DFT results

La4PtSn (space group P21/m); r²SCAN; Vzz at the Sn nucleus -8.41 ×10²¹ V/m²
AgRb3S2 (space group R-3c); r2SCAN+rVV10; band gap pressure coefficient 112 meV/GPa; theoretical volumetric deformation potential of the energy gap -2.29 eV; theoretical V(∂Eg^dir/∂V) -2.29 eV; K 20.5 GPa
non-crystalline Ge16Sb21Se40S23 (at.%); r2SCAN+rVV10 (remark: a learned potential made the glass); mass density ρm 4.27 g/cc
N6Ti4Y (space group Cmcm), (100) face, outermost layer N6Ti4Y, subsurface N6Ti4Y; r²SCAN; displacement of surface yttrium atoms away from the middle of the slab 0.10 Å; displacement of surface titanium atoms away from the middle of the slab -0.24 Å
C5Si3TiW (space group P3m1), -1.6% [11-20] uniaxial strain; SCAN+rVV10 (remark: doubtful: the cells may differ in a second way, such as a distortion that only some of them made, so their differences needn't come from the stated change); density of states within about 0.2 eV of the Fermi energy 0.228 states/eV per atom; ΔE vs. the undeformed cell 0.379 meV per atom; σ (uniaxial, tension positive) -4.289 GPa
Bi2Se (space group P-3m1); r2SCAN+rVV10; energy per unit area required to peel a layer from the bulk 35.6 meV/Å^2; E_exf per atom 46 meV per atom; single-layer electronic density of states at the Fermi energy 0.43 per eV per atom; monolayer work function 4.57 eV; vertical distance between the top and bottom atoms of a layer 21.87 Å
HfTiTa2B4 (space group Pmm2); r²SCAN; elastic tensor component C44 215 GPa; elastic tensor component C55 200 GPa; elastic tensor component C66 251 GPa
K2UO4 (space group I4/mmm); r2SCAN with spin–orbit coupling; Seebeck coefficient S of the undoped material at 900 K 707 μV/K
Mg5Zn4 (space group P63/mcm); r²SCAN; mean Bader basin volume V_Bader of Mg 7.0 Å³; mean Bader basin volume V_Bader of Zn 32.4 Å³
gray arsenic; r2SCAN0 (remark: it relaxed far from the starting structure); theoretical minimum direct energy gap 2.72 eV; vs experimental value: As (black arsenic, Cmce): band gap = 0.3 eV (direct, bulk)
CuHf2LaP4 (space group Cmcm); r²SCAN; 5d-projected electron count per La site in the occupied bands 2.0; 4f-projected electron count per La site in the occupied bands 0.2; occupied La 4f band centre relative to EF -1.87 eV; 5d-projected electron count per Hf site in the occupied bands 2.9; 3d-projected electron count per Cu site in the occupied bands 9.7; occupied Cu 3d band centre relative to EF -3.73 eV
DyN2Zr3 (space group C2/c); r²SCAN; crystallographic density Dx 7.58 g/cc; energy relative to the most stable decomposition products 109 meV per atom; electronic DOS g(EF) 0.63 per eV per atom